When Hg2Pt3O8 (P63/mmc) is calculated with DFT (r2SCAN), the total spin moment per formula unit is 0.00 μB. When BaCaRuBO6 (F-43m) is calculated with DFT (r2SCAN) (remark: not the ground state), the magnetic moment per formula unit is 3.00 μB.